Computed values

Formula; Symmetry; Case; Method; Result
AcTa2O6; No. 123; start: r²SCAN; G0W0 from r2SCAN; "lifetime of electrons at 2 eV by G0W0 1.1 fs; inelastic mean free path of electrons at 2 eV by G0W0 0.4 nm; inelastic mean free path of electrons at 5 eV by G0W0 0.6 nm"
Mn2IrSi; No. 216; -; DFT-r2SCAN; net moment 0.00 μB per atom
ordered Hf0.5Ti0.5Mn; No. 123; -; DFT-r2SCAN; "states at Fermi level with spin-orbit coupling 1.28 per eV per atom; cohesive energy with spin-orbit coupling 4.32 eV/atom"
MgZr3PdPt2Al2; No. 38; (010) slab, half a layer of MgZrPd termination above Al; DFT-r2SCAN; "outer atoms move out from slab middle (Mg) -0.01 Å; outer atoms move out from slab middle (Pd) -0.26 Å; outer atoms move out from slab middle (Zr) -0.34 Å"
Li2HfPt2Au; No. 123; (110) slab; DFT-r2SCAN; work function 3.96 eV
NaAu(CN3S2)2·3H2O; P-1; -; r2SCAN+rVV10; "elastic constant (C24) 4.0 GPa; elastic constant (C25) 0.7 GPa; elastic constant (C26) -0.9 GPa; elastic constant (C34) -4.3 GPa; elastic constant (C35) -2.7 GPa; elastic constant (C36) -0.4 GPa"
Zr3CoGa3; No. 63; -; DFT-r2SCAN; net moment 0.00 μB per atom
In2GaAl3P6; No. 157; -; DFT-r2SCAN; volume 22.1 Å³ per atom